| compound | space group | theory | result |
|---|---|---|---|
| CoMnO₄ | C2/c, monoclinic | r2SCAN+U | volume of the conventional unit cell (Z = 4) 253.4 Å³ |
| TiWC2 | P63/mmc | r2SCAN | unit cell volume 80.88 Å³; number of atoms in the cell 8 |
| BaAgZnO3 | P4/nmm | r2SCAN | cell volume 202.8 Å³; number of formula units Z 2; volume per atom 16.90 Å³ |
| chalcopyrite ZnSiP₂ | I-42d, tetragonal | vdW-DF3-opt2 | unit-cell volume (16 atoms) 304.3 Å³ |
| α-Sn | Fd-3m, cubic | SCAN | unit cell volume (8 atoms) 279.9 Å³ |
| NiPt₆I₁₄ | Cmce, orthorhombic | r2SCAN | volume of the unit cell 3095 Å³; number of formula units Z 4 |
| Hf2CAl | R3m | vdW-DF3-opt1 | cell volume V (hexagonal axes) 196.3 Å³; number of formula units Z 3; volume per atom 16.36 Å³ |
| WOF₄ | P-1, triclinic | PET-OMATPES (a learned potential that was trained on r2SCAN), at its own relaxed structure and not DFT's | volume of the unit cell (24 atoms) 339.6 Å³ |
| ZnThSnBr₈ | P222, orthorhombic | optB86b-vdW | unit cell volume (Z = 1) 334.5 Å³ |
| KScC₂O₆ | R-3, rhombohedral | r2SCAN | unit cell volume (hexagonal axes) 384.4 Å³; number of atoms in the cell 30; volume per atom 12.81 Å³ |
| RuRh3 | Pm-3m | PET-OMAD-S (machine-learned potential) | unit-cell volume 53.74 Å³; number of formula units Z 1 |
| Ti₂Co₃Al | R-3m, rhombohedral | PBEsol | volume of the unit cell (hexagonal axes, Z = 3) 223.1 Å³; volume per atom 12.40 Å³ |
| Pb2CN2Cl2 | C2/m | r2SCAN | unit cell volume 300.6 Å³; number of formula units Z 2 |
| GeSi₂N₄ | I-42d, tetragonal | PBEsol | unit-cell volume 284.1 Å³; number of formula units Z 4 |
| La₃As₂Sb | P-3m1, trigonal | optB88-vdW | conventional cell volume (6 atoms) 190.0 Å³ |
| Y6IrHg5 | Immm | r2SCAN | volume of the conventional unit cell (24 atoms) 584.9 Å³ |